Computed values

| Compound | Space group | Functional | Result |
|---|---|---|---|
| trigonal K₂BaMnV₂O₈ | P-3m1, #164 | r2SCAN+U | nearest neighbours (V–O) 1.67 Å; nearest neighbours (Mn–O) 2.17 Å; nearest neighbours (K–O) 2.56 Å; nearest neighbours (Ba–O) 2.85 Å |
| C18H15BrO3 | P-1 | r2SCAN+rVV10 | nearest neighbours (C–H) 1.08 Å; nearest neighbours (C–O) 1.20 Å; nearest neighbours (C–C) 1.38 Å; nearest neighbours (C–Br) 2.03 Å |
| orthorhombic Pd₁₄PtTe | Amm2, #38 | DFT-r2SCAN | nearest neighbours (Pd–Pd) 2.77 Å; nearest neighbours (Pd–Te) 2.77 Å; nearest neighbours (Pd–Pt) 2.78 Å |
| orthorhombic CaCu₁₀Ag | Pmmm, #47 | DFT-r2SCAN | nearest neighbours (Cu–Cu) 2.42 Å; nearest neighbours (Cu–Ag) 2.71 Å; nearest neighbours (Ca–Cu) 2.90 Å |
| CaNi2Ge | Pmmn | DFT-r2SCAN | nearest neighbours (Ni–Ge) 2.37 Å; nearest neighbours (Ca–Ni) 2.85 Å |
| triclinic C₁₄H₃₀CoN₂O₁₆ | P-1, #2 | r2SCAN+U+rVV10 | nearest neighbours (H–O) 0.97 Å; nearest neighbours (N–H) 1.04 Å; nearest neighbours (H–C) 1.08 Å; nearest neighbours (C–O) 1.24 Å; nearest neighbours (C–C) 1.39 Å; nearest neighbours (Co–O) 2.10 Å |
| monoclinic Ti₃Ni₂Pd₂As₄ | Pm, #6 | DFT-r2SCAN | nearest neighbours (Ni–As) 2.34 Å; nearest neighbours (Pd–As) 2.44 Å; nearest neighbours (Ti–As) 2.49 Å |
| orthorhombic V₅Fe₆Ni | Immm, #71 | DFT-r2SCAN | nearest neighbours (V–Fe) 2.48 Å; nearest neighbours (Fe–Ni) 2.55 Å |
| orthorhombic Bi₂ReO₆ | Aea2, #41 | DFT-r2SCAN | nearest neighbours (Re–O) 1.87 Å; nearest neighbours (Bi–O) 2.20 Å |
| monoclinic RuO(PO₄) | C2/c, #15 | DFT-r2SCAN | nearest neighbours (P–O) 1.53 Å; nearest neighbours (Ru–O) 1.85 Å |
| orthorhombic CsBaVS₄ | Pnma, #62 | r2SCAN+rVV10 | nearest neighbours (V–S) 2.14 Å; nearest neighbours (Ba–S) 3.17 Å; nearest neighbours (Cs–S) 3.50 Å |
| YbAuSb | P63mc | DFT-r2SCAN | nearest neighbours (Au–Sb) 2.79 Å; nearest neighbours (Yb–Au) 3.05 Å |
| Zr2RhAu | Amm2 | DFT-r2SCAN | nearest neighbours (Zr–Rh) 2.67 Å; nearest neighbours (Zr–Au) 2.83 Å |
| orthorhombic TaF₅ | Pnma, #62 | r2SCAN+rVV10 | nearest neighbours (Ta–F) 1.83 Å |
| orthorhombic BaAg₂TiO₄ | I222, #23 | DFT-r2SCAN | nearest neighbours (Ti–O) 1.83 Å; nearest neighbours (Ag–O) 2.21 Å; nearest neighbours (Ba–O) 2.87 Å |
| ZrNbGa | P4/nmm | DFT-r2SCAN | nearest neighbours (Nb–Nb) 2.73 Å; nearest neighbours (Nb–Ga) 2.80 Å; nearest neighbours (Zr–Ga) 2.82 Å |
| rhombohedral KTlBa₂I₆ | R3, #146 | r2SCAN+rVV10 | nearest neighbours (Ba–I) 3.41 Å; nearest neighbours (K–I) 3.44 Å; nearest neighbours (Tl–I) 3.46 Å |
| Mg15Ti | P-6m2 | DFT-r2SCAN | nearest neighbours (Mg–Ti) 3.08 Å; nearest neighbours (Mg–Mg) 3.10 Å |
| rhombohedral V₃FeRu₄ | R-3m, #166 | DFT-r2SCAN | nearest neighbours (V–Ru) 2.53 Å; nearest neighbours (Fe–Ru) 2.61 Å |
| MnCl6F2 | C2/m | r2SCAN+rVV10 | nearest neighbours (Mn–F) 1.85 Å; nearest neighbours (Cl–Cl) 2.01 Å; nearest neighbours (Mn–Cl) 2.27 Å |
| trigonal Pd₂CuGa₆ | P-3m1, #164 | DFT-r2SCAN | nearest neighbours (Cu–Ga) 2.49 Å; nearest neighbours (Pd–Ga) 2.53 Å |
| cubic V₂CrRu | Fm-3m, #225 | DFT-r2SCAN | nearest neighbours (V–Cr) 2.57 Å; nearest neighbours (V–Ru) 2.57 Å |
| cubic Yb₂Mn₂O₇ | Fd-3m, #227 | r2SCAN+U | nearest neighbours (Mn–O) 1.91 Å; nearest neighbours (Yb–O) 2.13 Å |
| tetragonal BaFeAsF | P4/nmm, #129 | DFT-r2SCAN | nearest neighbours (Fe–As) 2.48 Å; nearest neighbours (Ba–F) 2.62 Å |
| monoclinic PdAuF₅ | C2/c, #15 | DFT-r2SCAN | nearest neighbours (Pd–F) 1.96 Å; nearest neighbours (Au–F) 2.07 Å |
| MoMnIr6 | P4/mmm | DFT-r2SCAN | nearest neighbours (Ir–Ir) 2.70 Å; nearest neighbours (Mo–Ir) 2.71 Å; nearest neighbours (Mn–Ir) 2.72 Å |
| tetragonal Li₂CaLuF₈ | I-4, #82 | DFT-r2SCAN | nearest neighbours (Li–F) 1.87 Å; nearest neighbours (Lu–F) 2.19 Å; nearest neighbours (Ca–F) 2.32 Å |
| tetragonal KCO | I4/mmm, #139 | DFT-r2SCAN | nearest neighbours (C–C) 1.23 Å; nearest neighbours (C–O) 1.30 Å; nearest neighbours (K–O) 2.63 Å |
| tetragonal Fe₂Rh | I4/mmm, #139 | DFT-r2SCAN | nearest neighbours (Fe–Fe) 2.52 Å; nearest neighbours (Fe–Rh) 2.58 Å |
| orthorhombic BaGeP | Pmma, #51 | r2SCAN+rVV10 | nearest neighbours (Ge–P) 2.22 Å; nearest neighbours (Ba–P) 3.28 Å |
| monoclinic Sc₅O | C2/c, #15 | DFT-r2SCAN | nearest neighbours (Sc–O) 2.17 Å |
| tetragonal CaAu₂Zn₂ | P4/nmm, #129 | DFT-r2SCAN | nearest neighbours (Au–Zn) 2.50 Å; nearest neighbours (Ca–Zn) 3.28 Å |